Calculated properties

When Zn4InAlO7 (P63/mmc) is calculated with MACE-MPA-0 (machine-learned potential), the volume of the unit cell is 312.5 Å³ and the number of formula units Z is 2. We ran LDA on Al₁₀TaW (P312) and found that its volume of the unit cell (Z = 1) is 182.1 Å³.